Computed values

Zr₆Ni₁₆Ga₇ intermetallic (Fm3̄m) by DFT-r2SCAN → convex hull distance ΔE_hull 0.0 meV atom⁻¹, E_coh 4.99 eV atom⁻¹, N(E_F) 0.75 per eV per atom, bare electronic specific heat coefficient γ 51.6 mJ/(mol K²), crystal density 8.40 g/cm^3
Pd₃Au₃In₂ intermetallic (Pmmm) by PBEsol+DMFT → Sommerfeld parameter γ 5.344 mJ/(mol K²)
beryllium copper indium selenide BeCuInSe₃ (Cm) by PET-OMAD-S (machine-learned potential) → lowest optical-branch frequency at the BZ center (negative for an imaginary mode) 55.61 1/cm, directionally averaged linear coefficient of thermal expansion (CTE) at room temperature 6.977 10⁻⁶/K, mean Gruneisen parameter ⟨γ⟩ (300 K) 0.759, constant-pressure heat capacity at room temperature 136.98 J/(mol K), third-law entropy at 298.15 K 205.26 J/(mol K)
Ag5In4 (P-1) by DFT-r2SCAN → convex hull distance ΔE_hull 57 meV atom⁻¹, E_coh 2.66 eV atom⁻¹, N(E_F) 0.32 per eV per atom, bare electronic specific heat coefficient γ 6.75 mJ/(mol K²), crystal density 9.19 g/cm^3
MgRh₂ intermetallic (Fd3̄m) by PBEsol+DMFT → Sommerfeld parameter γ 9.432 mJ/(mol K²)
solid Pd₅Pb₃ by DFT-r2SCAN → volume change on formation from the elements -9.77 %, enthalpy of formation from the elements -232.8 kJ/mol, energy above the convex hull of competing phases -4.56 kJ/mol, elastic modulus (E) 82.4 GPa, bulk modulus (K) 112 GPa, modulus of rigidity 30 GPa
Ti₅NbIr₆ intermetallic (Immm) by DFT-r2SCAN → convex hull distance ΔE_hull 0.0 meV atom⁻¹, E_coh 6.97 eV atom⁻¹, N(E_F) 0.49 per eV per atom, bare electronic specific heat coefficient γ 13.9 mJ/(mol K²), crystal density 13.72 g/cm^3, ΔE_f with SOC -0.917 eV atom⁻¹
Ti₄Nb₃Mo₄ intermetallic (C2/m) by DFT-r2SCAN → convex hull distance ΔE_hull 34 meV atom⁻¹, E_coh 5.57 eV atom⁻¹, N(E_F) 1.06 per eV per atom, bare electronic specific heat coefficient γ 27.6 mJ/(mol K²), crystal density 7.79 g/cm^3
niobium sulfide NbS (I4₁md) by PBEsol+DMFT → Sommerfeld parameter γ 2.800 mJ/(mol K²)
TaNiCo3Cu (R3m) by PBEsol+DMFT → Sommerfeld parameter γ 82.32 mJ/(mol K²)
magnesium indium gallium fluoride MgInGaF₆ (P312) by DFT-r2SCAN → C_V at 50 K 50.4 J/(mol K), C_V at 100 K 96.3 J/(mol K), C_V at 200 K 160.2 J/(mol K), C_V at 298 K 189.0 J/(mol K), C_V at 600 K 214.2 J/(mol K), C_V at 1000 K 220.5 J/(mol K)
Sb-Se-Te glass (32 at.% Se and 28 at.% Te, balance Sb) by r2SCAN+rVV10 (remark: a learned potential made the glass) → vibrational contribution to the entropy at room temperature 5.76 k_B per atom, zero-point energy 19.2 meV atom⁻¹
SrCaCu10 (Pmmm) by DFT-r2SCAN → convex hull distance ΔE_hull 0.0 meV atom⁻¹, E_coh 3.65 eV atom⁻¹, N(E_F) 0.39 per eV per atom, bare electronic specific heat coefficient γ 10.9 mJ/(mol K²), crystal density 6.95 g/cm^3
Na5Er4Si4O16F (I-4) by DFT-r2SCAN → C_V at 50 K 90 J/(mol K), C_V at 100 K 255 J/(mol K), C_V at 200 K 450 J/(mol K), C_V at 298 K 552 J/(mol K), C_V at 600 K 678 J/(mol K), C_V at 1000 K 720 J/(mol K)
Sr4Ti3IrO12 (P4/m) by DFT-r2SCAN → C_V at 50 K 68 J/(mol K), C_V at 100 K 182 J/(mol K), C_V at 200 K 328 J/(mol K), C_V at 298 K 398 J/(mol K), C_V at 600 K 468 J/(mol K), C_V at 1000 K 488 J/(mol K)
B1 MgSe by DFT-r2SCAN → S_vib(50 K) 5.2 J/(mol K), S_vib(100 K) 20.8 J/(mol K), S_vib(200 K) 47.4 J/(mol K), S_vib(298 K) 65.6 J/(mol K), S_vib(600 K) 99.4 J/(mol K), S_vib(1000 K) 124.6 J/(mol K) [measured: standard entropy 62.76 J/(mol K) (rock salt, 298 K)]
Nb₆PdPt intermetallic (Pm3̄) by DFT-r2SCAN → convex hull distance ΔE_hull 24 meV atom⁻¹, E_coh 6.36 eV atom⁻¹, N(E_F) 1.06 per eV per atom, bare electronic specific heat coefficient γ 20.00 mJ/(mol K²), crystal density 10.3 g/cm^3, ΔE_f with SOC -0.318 eV atom⁻¹
cobalt gallium vanadium selenide CoGaV₃Se₈ (R3m) by DFT-r2SCAN → S_vib(50 K) 38 J/(mol K), S_vib(100 K) 134 J/(mol K), S_vib(200 K) 303 J/(mol K), S_vib(298 K) 420 J/(mol K), S_vib(600 K) 638 J/(mol K), S_vib(1000 K) 802 J/(mol K)
Gd2Re3Si5 (P4/mnc) by DFT-r2SCAN → convex hull distance ΔE_hull 0.0 meV atom⁻¹, E_coh 6.00 eV atom⁻¹, N(E_F) 0.38 per eV per atom, bare electronic specific heat coefficient γ 8.9 mJ/(mol K²), crystal density 10.07 g/cm^3, ΔE_f with SOC -0.588 eV atom⁻¹
hafnium nickel phosphide HfNi₄P₂ (P4₂/mnm) by DFT-r2SCAN → Cp at room temperature 163.1 J/(mol K), specific heat (300 K) 0.343 J/g·K, electronic specific heat C_el 3.5 J/(mol K)
anti-Ruddlesden-Popper Ca₄P₂O by DFT-PBEsol → third-law entropy at 298.15 K 208.18 J/(mol K)
Mn₂PO₄Cl (Pna2₁) by r2SCAN+U → S_vib(50 K) 14.4 J/(mol K), S_vib(100 K) 51.2 J/(mol K), S_vib(200 K) 120.0 J/(mol K), S_vib(298 K) 173.6 J/(mol K), S_vib(600 K) 288.8 J/(mol K), S_vib(1000 K) 384.0 J/(mol K)
sodium nitride Na₃N (Pnma) by r2SCAN, quasi-harmonic to first order, at constant pressure, with the electrons' part, if any → r2SCAN-calculated heat capacity Cp at room temperature 96.0 J/(mol K)
Ca2AsI (R-3m) by r2SCAN+rVV10 → C_V at 50 K 39.2 J/(mol K), C_V at 100 K 71.6 J/(mol K), C_V at 200 K 90.8 J/(mol K), C_V at 298 K 95.6 J/(mol K), C_V at 600 K 98.8 J/(mol K), C_V at 1000 K 99.2 J/(mol K)
CuAu₂Sn₄ intermetallic (C2/m) by DFT-r2SCAN → convex hull distance ΔE_hull 41 meV atom⁻¹, E_coh 3.44 eV atom⁻¹, N(E_F) 0.37 per eV per atom, bare electronic specific heat coefficient γ 6.16 mJ/(mol K²), crystal density 9.75 g/cm^3, ΔE_f with SOC -0.053 eV atom⁻¹
LuY(BO3)2 (R-3) by r2SCAN, harmonic → ratio of upper to lower edge energy of the lowest-energy phonon gap with the r2SCAN meta-GGA (taken as 1 if gapless) 1.13, r2SCAN-calculated energy of zero-point motion 93.5 meV atom⁻¹, phonon entropy at 298 K calculated with r2SCAN 172 J/(mol K)
Sb-Ge-S-Te glass (28 at.% Ge, 19 at.% S and 17 at.% Te, balance Sb) by r2SCAN+rVV10 (remark: a learned potential made the glass) → vibrational contribution to the entropy at room temperature 5.04 k_B per atom, zero-point energy 25.5 meV atom⁻¹
Ba2Mg3InGe4 (P-4m2) by DFT-r2SCAN → convex hull distance ΔE_hull 34 meV atom⁻¹, E_coh 3.22 eV atom⁻¹, N(E_F) 0.15 per eV per atom, bare electronic specific heat coefficient γ 3.5 mJ/(mol K²), crystal density 4.97 g/cm^3
ThCoSn intermetallic (P6̄2m) by DFT-r2SCAN → convex hull distance ΔE_hull 0.0 meV atom⁻¹, E_coh 5.08 eV atom⁻¹, N(E_F) 0.27 per eV per atom, bare electronic specific heat coefficient γ 1.89 mJ/(mol K²), crystal density 10.8 g/cm^3, ΔE_f with SOC -0.447 eV atom⁻¹
rhodium zinc germanide Rh₃Zn₂Ge (P3̄m1) by DFT-r2SCAN → convex hull distance ΔE_hull 0.0 meV atom⁻¹, E_coh 4.43 eV atom⁻¹, N(E_F) 0.22 per eV per atom, bare electronic specific heat coefficient γ 3.12 mJ/(mol K²), crystal density 10.62 g/cm^3
Ga₂Ir₂Fe₂TiHf (P4̄m2) by PBEsol+DMFT → Sommerfeld parameter γ 2.624 mJ/(mol K²)
TiBe12 (I4/mmm) by DFT-r2SCAN → C_V at 50 K 3 J/(mol K), C_V at 100 K 31 J/(mol K), C_V at 200 K 133 J/(mol K), C_V at 298 K 205 J/(mol K), C_V at 600 K 286 J/(mol K), C_V at 1000 K 309 J/(mol K) [measured: heat capacity 222 J/(mol K) (303.15 K)]